Calculated properties

Mg4RhPtSn2 intermetallic in P-6m2, No. 187 was studied in DFT (r2SCAN) (remark: metallic, and in good metals electrons carry most of the heat), where its K/G equals 1.99, its longitudinal elastic wave velocity (v_l) equals 4.77 km/s, its shear-wave speed c_s equals 2.61 km/s, its average elastic wave velocity v_m equals 2.91 km/s, its Debye temp. equals 323 K and its minimum lattice thermal conductivity κ_min equals 0.77 W/m-K.
Rb2Ag2GeS4 in C2/c was studied in r²SCAN+rVV10, where its K/G equals 2.14, its longitudinal elastic wave velocity (v_l) equals 3.06 km/s, its shear-wave speed c_s equals 1.64 km/s, its average elastic wave velocity v_m equals 1.83 km/s, its Debye temp. equals 185 K and its minimum lattice thermal conductivity κ_min equals 0.41 W/m-K.
Within DFT (r2SCAN), BaNb2O3(PO4)2 in R-3m, No. 166 is found to have a K/G of 1.63, a longitudinal elastic wave velocity (v_l) of 6.29 km/s, a shear-wave speed c_s of 3.65 km/s, an average elastic wave velocity v_m of 4.05 km/s, a Debye temp. of 492 K and a minimum lattice thermal conductivity κ_min of 1.3 W/m-K.
Within DFT (r2SCAN), Ag3SnSe3 (silver tin selenide) in R-3, No. 148 (remark: metallic, and in good metals electrons carry most of the heat) is found to have a K/G of 2.34, a longitudinal elastic wave velocity (v_l) of 3.06 km/s, a shear-wave speed c_s of 1.59 km/s, an average elastic wave velocity v_m of 1.78 km/s, a Debye temp. of 185 K and a minimum lattice thermal conductivity κ_min of 0.42 W/m-K.
MoPt9In2 intermetallic in P4/mmm, No. 123 was studied in DFT (r2SCAN) (remark: metallic, and in good metals electrons carry most of the heat), where its K/G equals 2.88, its longitudinal elastic wave velocity (v_l) equals 4.34 km/s, its shear-wave speed c_s equals 2.12 km/s, its average elastic wave velocity v_m equals 2.38 km/s, its Debye temp. equals 281 K and its minimum lattice thermal conductivity κ_min equals 0.75 W/m-K.
Within r²SCAN+U, Na2Ti3Cl8 (sodium titanium chloride) in C2/m, No. 12 is found to have a K/G of 2.50, a longitudinal elastic wave velocity (v_l) of 3.92 km/s, a shear-wave speed c_s of 2.00 km/s, an average elastic wave velocity v_m of 2.25 km/s, a Debye temp. of 230 K and a minimum lattice thermal conductivity κ_min of 0.52 W/m-K.
Y2Ag3ScTe6 (yttrium silver scandium telluride) in C2/m, No. 12 was studied in r²SCAN+rVV10, where its K/G equals 4.42, its longitudinal elastic wave velocity (v_l) equals 3.21 km/s, its shear-wave speed c_s equals 1.34 km/s, its average elastic wave velocity v_m equals 1.51 km/s, its Debye temp. equals 148 K and its minimum lattice thermal conductivity κ_min equals 0.36 W/m-K.
V2Se3 (vanadium selenide) in P21/m, No. 11 was studied in DFT (r2SCAN), where its K/G equals 1.50, its longitudinal elastic wave velocity (v_l) equals 4.58 km/s, its shear-wave speed c_s equals 2.72 km/s, its average elastic wave velocity v_m equals 3.01 km/s, its Debye temp. equals 330 K and its minimum lattice thermal conductivity κ_min equals 0.76 W/m-K.
YNi3Rh2 intermetallic in Cmmm, No. 65 was studied in DFT (r2SCAN) (remark: metallic, and in good metals electrons carry most of the heat), where its K/G equals 2.30, its longitudinal elastic wave velocity (v_l) equals 5.70 km/s, its shear-wave speed c_s equals 2.99 km/s, its average elastic wave velocity v_m equals 3.34 km/s, its Debye temp. equals 408 K and its minimum lattice thermal conductivity κ_min equals 1.1 W/m-K.
Within r²SCAN+rVV10, NaSnN in P63mc is found to have a K/G of 1.61, a longitudinal elastic wave velocity (v_l) of 4.75 km/s, a shear-wave speed c_s of 2.77 km/s, an average elastic wave velocity v_m of 3.07 km/s, a Debye temp. of 354 K and a minimum lattice thermal conductivity κ_min of 0.86 W/m-K.
BaSn2S3 (barium tin sulfide) in P21/m, No. 11 was studied in r²SCAN+rVV10, where its K/G equals 1.61, its longitudinal elastic wave velocity (v_l) equals 3.64 km/s, its shear-wave speed c_s equals 2.12 km/s, its average elastic wave velocity v_m equals 2.35 km/s, its Debye temp. equals 234 K and its minimum lattice thermal conductivity κ_min equals 0.49 W/m-K.
Zr2FePtSb2 (zirconium iron platinum antimonide) in I-42d, No. 122 was studied in DFT (r2SCAN), where its K/G equals 2.02, its longitudinal elastic wave velocity (v_l) equals 5.11 km/s, its shear-wave speed c_s equals 2.79 km/s, its average elastic wave velocity v_m equals 3.11 km/s, its Debye temp. equals 340 K and its minimum lattice thermal conductivity κ_min equals 0.80 W/m-K.
Within r²SCAN+U, Cr2F5 (chromium fluoride) in C2/c, No. 15 is found to have a K/G of 1.43, a longitudinal elastic wave velocity (v_l) of 5.00 km/s, a shear-wave speed c_s of 3.00 km/s, an average elastic wave velocity v_m of 3.32 km/s, a Debye temp. of 423 K and a minimum lattice thermal conductivity κ_min of 1.1 W/m-K.
SrPt2Zn3 intermetallic in P6/mmm, No. 191 was studied in DFT (r2SCAN) (remark: metallic, and in good metals electrons carry most of the heat), where its K/G equals 2.96, its longitudinal elastic wave velocity (v_l) equals 3.89 km/s, its shear-wave speed c_s equals 1.88 km/s, its average elastic wave velocity v_m equals 2.11 km/s, its Debye temp. equals 238 K and its minimum lattice thermal conductivity κ_min equals 0.61 W/m-K.
Within DFT (r2SCAN), TaPd4Pt4 intermetallic in I4/mmm, No. 139 (remark: metallic, and in good metals electrons carry most of the heat) is found to have a K/G of 3.06, a longitudinal elastic wave velocity (v_l) of 4.45 km/s, a shear-wave speed c_s of 2.12 km/s, an average elastic wave velocity v_m of 2.39 km/s, a Debye temp. of 287 K and a minimum lattice thermal conductivity κ_min of 0.79 W/m-K.
Within DFT (r2SCAN), Ca14Zn4Al12O35 in F23 is found to have a K/G of 2.23, a longitudinal elastic wave velocity (v_l) of 7.44 km/s, a shear-wave speed c_s of 3.94 km/s, an average elastic wave velocity v_m of 4.40 km/s, a Debye temp. of 563 K and a minimum lattice thermal conductivity κ_min of 1.6 W/m-K.